* CdMnGeO<sub>4</sub> in Pnma: r2SCAN+U+rVV10 unit-cell volume (Z = 4) 361.8 Å³
* Bi<sub>2</sub>Ni<sub>2</sub>O<sub>7</sub> in R-3m: r2SCAN+U unit cell volume (hexagonal axes, Z = 6) 765.6 Å³, volume per atom 11.60 Å³
* Ga<sub>2</sub>AlB<sub>2</sub>Sb<sub>5</sub> in R3m: DFT-r2SCAN unit cell volume (hexagonal axes, Z = 3) 737.1 Å³, volume per atom 24.57 Å³
* BaGeF<sub>4</sub> in P4/mmm: DFT-PBEsol cell volume V 97.06 Å³, number of atoms in the cell 6
* ordered In<sub>0.5</sub>Ga<sub>0.5</sub>Te in P6<sub>3</sub>mc: DFT-r2SCAN unit-cell volume (8 atoms) 275.7 Å³
* CaGa in Cmcm: PET-OMat-S (machine-learned potential) cell volume (Z = 4) 210.3 Å³
* NiGa<sub>7</sub>Al<sub>8</sub>Sb<sub>16</sub> in P1: DFT-PBEsol unit cell volume 910.4 Å³, number of formula units Z 1
* ScAlO<sub>3</sub> (scandium aluminate) in I4/mcm: MACE-MPA-0+D3(BJ) (machine-learned potential) conventional cell volume (20 atoms) 187.1 Å³
* Ti5TaC6 in C2/m: GFN1-xTB (tight binding) unit cell volume 222.4 Å³, number of atoms in the cell 24, volume per atom 9.268 Å³
* MoW3 in Immm: OFR2 cell volume V (8 atoms) 125.5 Å³, volume per atom 15.69 Å³
* alpha-tungsten(VI) oxide in P4/nmm: DFT-PBE cell volume 114.7 Å³, number of atoms in the cell 8
* Tl2HgPdF6 in Fm-3m: DFT-r2SCAN unit-cell volume (40 atoms) 688.8 Å³, volume per atom 17.22 Å³
* Cs2AgInCl6 double perovskite in Fm-3m: DFT-HSE06 unit cell volume (Z = 4) 1198 Å³
* CuAl<sub>3</sub> in P2/c: DFT-PBEsol unit-cell volume (8 atoms) 117.8 Å³
* Cs3Sr2PbCl9 in P-3m1: PET-OMAD-S (machine-learned potential) volume of the unit cell (Z = 1) 532.5 Å³, volume per atom 35.50 Å³
* La<sub>2</sub>PtZn in P2<sub>1</sub>/m: DFT-r2SCAN unit cell volume (Z = 2) 210.6 Å³